First-principles data

| Compound | Space group | Theory | Total spin moment [μB per formula unit] |
|---|---|---|---|
| magnesium metaborate (MgB$_2$O$_4$) | R-3, no. 148 | DFT-r2SCAN | 0.00 |